Calculated properties

Within r²SCAN, Zr2NbReC4 [P6_3/mmc, hexagonal] is found to have a total spin moment per formula unit of 0.00 μB.
Within r²SCAN, CsSrPdF6 [Imma, orthorhombic] is found to have a magnetic moment of 0.00 μB/formula unit.
FePt2Ni4 [C2/m] was studied in HSE (remark: another spin order may be lower), where its net moment m per formula unit equals 7.39 μB.
Within r²SCAN, LiIrTe4 [P2_1/c, monoclinic] is found to have a net magnetic moment of 0.00 μB per formula unit.